Simulation summary

With r2SCAN, we obtain for ZnHg3SSeTe2 [Fmm2] an energy of mixing from Zn4SSeTe2 and Hg4SSeTe2 in the P-4m2 structure of 3.096 meV/atom.